DFT results

At the r²SCAN level, TaTiSi (P4/nmm) shows a unit cell volume (6 atoms) of 93.05 Å³.
At the r2SCAN+rVV10 level, Ga3InS5 (C2) shows a unit cell volume (36 atoms) of 819.7 Å³.